Calculated properties

| Crystal | Symmetry | Theory | Result |
|---|---|---|---|
| NaBeAs | P63/mmc | PBEsol | unit-cell volume (6 atoms) 111.6 Å³ |
| Ti5Mn4Au | P4/mmm | r2SCAN | conventional cell volume 142.4 Å³; number of formula units Z 1 |